In2Ti5O12 (C2/m) | revTPSS | calculated bandgap 1.5 eV
Nb2Si2CGe3 (Cmm2) | MS-B86bl | DOS within ~0.2 eV of E_F 0.582 states/eV per atom